- rhombohedral barium indium tin nitride Ba2In2SnN4 (space group R-3m): r²SCAN unit-cell volume (hexagonal axes) 474.4 Å³, number of atoms in the cell 27, volume per atom 17.57 Å³
- LaScZnIn (space group P42/mmc): r²SCAN unit-cell volume (Z = 2) 202.3 Å³
- tetragonal palladium nickel germanide PdNiGe (space group P4/nmm): PBE unit-cell volume 83.60 Å³, number of formula units Z 2
- CsLaCdS3 (space group Cmcm): r²SCAN unit-cell volume 754.8 Å³, number of formula units Z 4, volume per atom 31.45 Å³
- MgZn6Se6Te (space group R3m): PBEsol unit-cell volume (hexagonal axes, Z = 3) 993.2 Å³
- SrPrCuSe3 (space group Pnma): r²SCAN unit-cell volume 626.9 Å³, number of atoms in the cell 24
- rock-salt SrSe (space group Fm-3m): AM05 unit-cell volume (Z = 4) 241.6 Å³
- hexagonal scandium indium phosphide Sc2InP3 (space group P-6m2): PBEsol unit-cell volume (6 atoms) 115.9 Å³
- simple cubic Bi (space group Pm-3m): PBE+D3(BJ) unit-cell volume 33.61 Å³, number of atoms in the cell 1
- orthorhombic gallium aluminum arsenide GaAlAs2 (space group Pmm2): r²SCAN unit-cell volume (12 atoms) 273.8 Å³
- C15 LaRu2: r2SCAN+D4 unit-cell volume (24 atoms) 449.5 Å³
- Li2SiS3 (space group Cmc21): r2SCAN+rVV10 unit-cell volume 462.7 Å³, number of formula units Z 4